DFT results

F$_7$MnNa$_2$Y (space group Imma, No. 74) by PBE+U → magnetic moment per formula unit 0.00 μB
cubic perovskite BaNbO3 (space group Pm-3m) by r2SCAN+rVV10 → net magnetic moment 0.00 μB per formula unit
CdZn25OS25 (space group R3) by PBEsol → magnetic moment 0.00 μB/formula unit
Fe$_5$PdPt$_4$ (space group P2/m, No. 10) by PBEsol (remark: another spin order may be lower) → magnetic moment per formula unit 16.02 μB
ReFeCo (space group P3m1) by WC (remark: another spin order may be lower) → net moment 2.95 μB/formula unit
BaGe$_6$N$_8$ (space group Imm2, No. 44) by r2SCAN → total spin moment 0.00 μB/formula unit
Co2OTe (space group P21/m) by LAK → total spin moment per formula unit 0.00 μB
GaN$_4$PZn$_2$ (space group Pmn2$_1$, No. 31) by r2SCAN → total magnetic moment 0.00 μB per formula unit
Ni$_5$Pt (space group C2/m, No. 12) by PBE+rVV10L → magnetic moment 3.61 μB per formula unit
Al$_2$AuIrTi$_2$ (space group P$\bar{6}$m2, No. 187) by r2SCAN → magnetic moment 0.00 μB per formula unit
CoV (space group Pm$\bar{3}$m, No. 221) by LDA → net magnetic moment 1.68 μB/formula unit
rhombohedral titanium trifluoride by PBE0 → net moment 1.0 μB/formula unit
AsPd$_5$V (space group P4/mmm, No. 123) by r2SCAN → total magnetic moment 2.11 μB per formula unit
yttrium sesquichloride (Y$_2$Cl$_3$) (space group C2/m, No. 12) by r2SCAN+rVV10 → total spin moment 0.00 μB per formula unit
Ti4FeBSi (space group Cmc21) by PBE → magnetic moment per formula unit 0.00 μB
BaCrTeO6 (space group C2) by r2SCAN+U → magnetic moment per formula unit 0.00 μB
LaYO3 (space group Ibca) by HSE06 → magnetic moment 0.00 μB/formula unit
NaTi(CO3)(PO4) (space group P21, No. 4) by r2SCAN+rVV10 → magnetic moment per formula unit 0.00 μB
Cl$_6$Mn$_2$Ni (space group P$\bar{1}$, No. 2) by r2SCAN+U+rVV10 → total magnetic moment 10.00 μB per formula unit
MgO$_{20}$V$_8$ (space group Pm, No. 6) by r2SCAN+U+rVV10 → net moment 2.00 μB/formula unit
CaCdLaPb (space group F$\bar{4}$3m, No. 216) by r2SCAN → net moment 0.00 μB/formula unit
IrNb$_2$Ti$_8$ (space group C2/m, No. 12) by r2SCAN → total spin moment 0.00 μB/formula unit
Ca$_2$Ga$_2$S$_4$Se (space group P$\bar{3}$m1, No. 164) by rev-vdW-DF2 → total magnetic moment 0.00 μB/formula unit
Rb2Na4Mn2O5 (space group P42/mnm) by PBE+U → net moment 0.00 μB/formula unit
Co2NiCuIn4 (space group Pmm2) by r2SCAN (remark: another spin order may be lower) → magnetic moment 2.01 μB per formula unit
CoGa$_2$Ir$_2$MnV$_2$ (space group P$\bar{4}$m2, No. 115) by r2SCAN → magnetic moment 0.10 μB per formula unit
CuOTl (space group I4/mmm, No. 139) by r2SCAN → total magnetic moment 0.00 μB/formula unit
CoP2O6 (space group I4122) by PBE → net magnetic moment 0.00 μB/formula unit
C$_3$NScTi$_2$V (space group Amm2, No. 38) by r2SCAN → total magnetic moment 0.00 μB/formula unit
Ge$_4$Ni$_5$Si (space group P2$_1$/c, No. 14) by r2SCAN → total magnetic moment per formula unit 0.00 μB
BaSe$_6$SnY$_2$ (space group Pmn2$_1$, No. 31) by r2SCAN → total magnetic moment per formula unit 0.00 μB
B$_2$S$_2$Te (space group P$\bar{1}$, No. 2) by r2SCAN+rVV10 → magnetic moment 0.00 μB per formula unit